Calculated properties

C₂₂H₃₂N₂O₁₁ (P1, no. 1)
functional: r2SCAN+rVV10
volume: 9 Å³ per atom